{"formula": "trigonal Mn2Rh3Ge", "sg": "P-3m1", "case": "at p = 6 GPa", "xc": "r2SCAN", "elastic tensor component C13 [GPa]": 138.7, "elastic tensor component C33 [GPa]": 394.6, "elastic tensor component C44 [GPa]": 98.26, "highest spin moment of any atom [μB]": 3.893, "isotropic Poisson ratio (VRH)": 0.295, "vL (polycrystal) [km/s]": 6.031}
{"formula": "beta-Si3N4", "xc": "r2SCAN", "Fröhlich α (electrons)": 1.05, "polaron binding energy for electrons [meV]": 129, "electron-polaron mass m_pol [m_e]": 0.65, "Fröhlich polaron coupling constant for holes": 1.36, "polaronic binding energy of a hole [meV]": 168, "m* (hole polaron) [m_e]": 1.4}
{"formula": "ScCoSn", "sg": "Pnma", "xc": "r2SCAN", "DOS at the Fermi level [per eV per atom]": 0.32}
{"formula": "Al4(P2S6)3", "sg": "C2", "xc": "r2SCAN", "remark": "signs depend on the cell's orientation", "NLO coefficient d16 [pm/V]": -5.07, "NLO coefficient d22 [pm/V]": 4.83, "NLO coefficient d23 [pm/V]": -0.64, "NLO coefficient d14 [pm/V]": -0.16}